Computed values

Q: What does DFT-r2SCAN give for La2Pd4Zn3Ga (space group P-4m2)?
A: The magnitude of CQ(Ga) is 10.9 MHz and the Ga NQR frequency ν_NQR (highest line) is 5.45 MHz.

Task: estimate the GW (G₀W₀@r2SCAN) result for BaGaBO4 (space group Pnma).
Answer: calculated Eg 5.75 eV

Q: What does DFT-r2SCAN give for La2CoSi3 (space group Fmmm)?
A: The principal EFG component Vzz at the Co site is -8.09 ×10²¹ V/m², the asymmetry parameter η of the Co EFG tensor is 0.83, the magnitude of CQ(Co) is 82.1 MHz and the Co NQR frequency ν_NQR (highest line) is 16.3 MHz.

Task: estimate the DFT-r2SCAN result for YPd7Te2 (space group I4/mmm).
Answer: elastic stiffness constant C11 138 GPa, elastic stiffness constant C12 111 GPa, elastic stiffness constant C13 113 GPa, elastic stiffness constant C33 150 GPa, elastic stiffness constant C44 52.5 GPa and elastic stiffness constant C66 33.3 GPa